With r2SCAN meta-GGA, we obtain for Y6PoO12 (R-3) a conduction-band effective mass of 1.40 m₀.

Calculations on ordered K1.5Li0.5PbO3 (C2/m) with r2SCAN meta-GGA yield a conduction-band effective mass of 0.43 m₀.